Simulation summary

When Cs$_{3}$F$_{2}$I (No. 164) is calculated with SevenNet-0 (machine-learned potential), the conventional cell volume (Z = 1) is 224.7 Å³.
When Al2PAs (Ima2) is calculated with GFN1-xTB (tight binding), the conventional cell volume is 686.2 Å³, the number of atoms in the cell is 32 and the volume per atom is 21.44 Å³.
When hexagonal rhenium diboride (No. 194) is calculated with DFT-r2SCAN, the conventional cell volume (6 atoms) is 54.45 Å³.
We ran SevenNet-0 (machine-learned potential) on ScTi2CrO6 (R3) and found that its conventional cell volume (hexagonal axes, 30 atoms) is 335.3 Å³.
We ran DFT-PBEsol on CoMnZn$_{2}$ (No. 123) and found that its conventional cell volume (4 atoms) is 48.89 Å³ and its volume per atom is 12.22 Å³.
When ordered Ge$_{0.125}$Si$_{0.875}$ (No. 166) is calculated with GFN1-xTB (tight binding), the conventional cell volume (hexagonal axes, 48 atoms) is 1066 Å³.
When HfZr4WN6 (P3m1) is calculated with PET-MAD-S 1.6 (machine-learned potential), the conventional cell volume is 138.6 Å³ and the number of atoms in the cell is 12.
When Pb4TeSe3 (Pm-3m) is calculated with DFT-PBE, the conventional cell volume (8 atoms) is 252.3 Å³ and the volume per atom is 31.53 Å³.